At the r2SCAN+rVV10 level, orthorhombic PdK2Se2 (Immm) shows a theoretical density of 4.30 g/cm3, an energy above the lowest-energy combination of other phases of -63 meV/atom and an atomization energy per atom of 3.39 eV atom⁻¹. According to DFT (r2SCAN), monoclinic WBa2AgO6 (C2/m) has a theoretical density of 7.47 g/cm3, an energy above the lowest-energy combination of other phases of 42 meV/atom and an atomization energy per atom of 5.55 eV atom⁻¹. At the DFT (r2SCAN) level, CdSn2P2 (I41/amd) shows a theoretical density of 4.95 g/cm3, an energy above the lowest-energy combination of other phases of 90 meV/atom, an atomization energy per atom of 2.91 eV atom⁻¹ and a density of states at the Fermi level of 0.20 per eV per atom. According to r2SCAN+U, orthorhombic VCs2Br4 (Imma) has a theoretical density of 4.00 g/cm3.